- orthorhombic Y4InCBi (space group Cmcm): r2SCAN meta-GGA average Y Bader charge 1.62 e, average In Bader charge -2.23 e, average C Bader charge -2.32 e, average Bi Bader charge -1.91 e